Q: What does r²SCAN+rVV10 give for Cs3InBr6 (P42/m)?
A: The band centre from the valence band top (filled shells, Br 4p) is -0.99 eV.

Task: estimate the r2SCAN result for Tl12As (Im-3).
Answer: shear modulus 3 GPa and Young's modulus 8 GPa

Task: estimate the r²SCAN+rVV10 result for Rb3PaS8 (I-42m).
Answer: volume 29.1 Å³ per atom

Task: estimate the r²SCAN, with independent particles result for WRuB6 (Imm2).
Answer: film's extinction coefficient k at 248 nm 2.37 and film's refractive index n at 248 nm 2.31